According to r²SCAN with HSE06 band edges, a F_O center in CdSO4·H2O (P21/c, #14) (lattice site 4e (0.28, 0.1, 0.23), growth environment where the defect forms most readily) has a defect formation energy at mid-gap of 0.73 eV.